## B2C2Ca (space group I4/mcm, tetragonal)
PBEsol results
remark: without LO-TO splitting
maximum zone-center phonon frequency (no LO-TO splitting): 1305 cm⁻¹

## Ga5In3P8 (space group P3m1, trigonal)
MACE-MPA-0 (machine-learned potential) results
remark: without LO-TO splitting
maximum zone-center phonon frequency (no LO-TO splitting): 356 cm⁻¹

## GeHgS2 (space group P-3m1, trigonal)
PBEsol results
remark: without LO-TO splitting
maximum zone-center phonon frequency (no LO-TO splitting): 392 cm⁻¹

## Ag2HgS2Se2Sn (space group Fmm2, orthorhombic)
r2SCAN+rVV10 results
remark: without LO-TO splitting
maximum zone-center phonon frequency (no LO-TO splitting): 321 cm⁻¹